Computed values

Q: What does optB86b-vdW give for GaN$_2$SbSc$_4$ (P$\bar{6}$m2, #187)?
A: The cell volume V (Z = 1) is 129.5 Å³.

Q: What does HSE06+D3(BJ) give for HfZrS3Se (Cm)?
A: The cell volume V is 263.7 Å³, the number of formula units Z is 2 and the volume per atom is 21.97 Å³.

Task: estimate the PET-OMat-S (machine-learned potential) result for TiAl3-type Ga$_3$Nb.
Answer: cell volume V 129.0 Å³, number of atoms in the cell 8 and volume per atom 16.12 Å³

Q: What does Stillinger-Weber (force field) give for Cd4SSe3 (Pm)?
A: The cell volume V is 215.6 Å³ and the number of formula units Z is 1.